At the DFT-r2SCAN level, ordered BaMgGe₀.₅Si₀.₅ (space group P6̄m2) shows an elastic shear modulus of 28.8 GPa, a modulus of elasticity of 68.4 GPa, a transverse contraction ratio of 0.19, a theoretical density of 3.82 g/cc, a modulus of hydrostatic compression of 34.8 GPa and an elastic anisotropy (universal index) of 0.38.
At the DFT-HSE06 level, Bi₂PbPo₄ (space group R3̄m) shows a calculated smallest direct band-gap energy Eg,dir of 0.25 eV and a calculated band gap in the presence of spin-orbit coupling of 0.00 eV.
At the r2SCAN+U level, CaCrO₇P₂ (space group P1̄) shows a maximum phonon frequency of 1220 cm⁻¹, a highest Γ-point LO phonon wavenumber of 1218 cm⁻¹, a DOS-weighted average phonon frequency ωav of 486 cm⁻¹, a ΘD from the first moment of the phonon DOS of 933 K, a width of the largest phonon bandgap of 175 cm⁻¹ and a ZPVE of 90.4 meV per atom.
At the r2SCAN with HSE06 band edges level, a F interstitial (Fᵢ) in calcium fluoride (space group Pnma) shows a trap level Et − Ev (+/0) of 1.41 eV, a trap depth Ec − Et (+/0) of 8.61 eV, a trap level Et − Ev (0/−) of 2.64 eV and a trap depth Ec − Et (0/−) of 7.38 eV.